Simulation summary

Crystal & Space group & Method & Remark & Result \\
\hline
Ca2Sb2O2Se3 & C2/m & DFT-HSE06 & - & computed least direct gap 1.04 eV; computed band gap with spin-orbit coupling 0.60 eV; computed least direct gap with spin-orbit coupling 0.97 eV \\
film of GaSe(0001) [P-6m2] on AlP(111)A [F-43m] & - & r²SCAN+rVV10 with HSE06 band edges & - & valence offset (film less substrate) -0.70 eV; conduction offset (film less substrate) -1.19 eV \\
SnIn$_{4}$MnS$_{8}$ & No. 160 & DFT-r2SCAN & - & vibrational free energy (50 K) 32 meV/atom; vibrational free energy (100 K) 28 meV/atom; vibrational free energy (200 K) 9 meV/atom; vibrational free energy (298 K) -21 meV/atom; vibrational free energy (600 K) -154 meV/atom; vibrational free energy (1000 K) -391 meV/atom \\
Sr13Y6F43 & R3 & r²SCAN shifted to the HSE06 gap & - & computed onset above band gap 0.76 eV; onset of direct absorption at 10 per μm 2.01 eV; direct absorption at 589 nm 18 per μm; efficiency of an ideal solar cell 0.5 μm thick by direct absorption 9.8 % \\
C$_{9}$H$_{8}$MnO$_{6}$ & No. 4 & r²SCAN+rVV10 & - & shear modulus 10.7 GPa; Young's modulus 27.3 GPa; Poisson ratio 0.27; density 1.96 g/cm³; hydrostatic bulk modulus 18.7 GPa; universal anisotropy index 1.2 \\
AgAu3Sc4O8 & P2/m & G0W0 with spin-orbit coupling & - & computed band gap 3.31 eV \\
a-As–Se (14 at.% As and 86 at.% Se) & - & r²SCAN+rVV10 & a learned potential made the glass & density 4.19 g/cm³ \\
HfSn on an O-terminated diamond(001) substrate & - & r²SCAN with HSE06 band edges & this method failed its lab check & electron barrier 2.91 eV; hole barrier 2.39 eV \\
MgBaAs$_{2}$ & No. 139 & r²SCAN+rVV10 & - & interband ε2 (0.5 eV) 12; interband ε2 (0.75 eV) 6.2; interband ε2 (1 eV) 2.0; interband ε2 (1.25 eV) 1.3; interband ε2 (1.5 eV) 1.1; interband ε2 (2 eV) 1.1 \\
ZnS(100) [F-43m] on top of BiO$_{2}$(100) [C2/c] & - & r²SCAN+rVV10 & - & work of separation 1.24 J/m²; shortest distance across 1.96 Å; interface dipole 1.52 eV \\
ZnRhMg$_{3}$ & No. 59 & DFT-r2SCAN & - & wavelength (dip in reflectance) 430 nm; reflectance (dip in reflectance) 54 % \\
Ni$_{3}$K$_{4}$O$_{6}$ & No. 1 & r²SCAN+U & - & bulk over shear modulus 2.25; longitudinal sound speed 4.43 km/s; transverse sound speed 2.34 km/s; mean sound speed 2.62 km/s; Debye temperature 308 K; minimum lattice thermal conductivity 0.79 W/(m K) \\
ZnAuZr$_{2}$ & No. 47 & DFT-HSE06 & - & density of states within about 0.2 eV of the Fermi level 0.616 states/eV per atom; mean Fermi velocity 5.840 10⁵ m/s; shear modulus (Hill average) 45.78 GPa; Young's modulus (Hill average) 121.8 GPa; Poisson's ratio (Hill average) 0.331; longitudinal speed of sound in a polycrystal 4.318 km/s \\
MoO$_{3}$(100) [Pnma] on top of LaN(100) [Fm-3m] & - & r²SCAN+rVV10 & - & work of separation 1.42 J/m²; shortest distance across 2.63 Å; interface dipole 4.00 eV \\
ScRb$_{3}$O$_{3}$ & No. 12 & DFT-r2SCAN & has imaginary modes & most imaginary phonon frequency -27 cm-1; highest phonon frequency 657 cm-1; highest longitudinal phonon frequency at gamma 657 cm-1 \\
IrSnSe & No. 14 & DFT-r2SCAN & - & volume 20.4 Å³ per atom \\